Compound, Space group, Method, Percent change of axes for 1 percent of volume (a), Percent change of axes for 1 percent of volume (b), Percent change of axes for 1 percent of volume (c)
In2Ti2O7, C2/m, r2SCAN, 0.15, 0.55, 0.34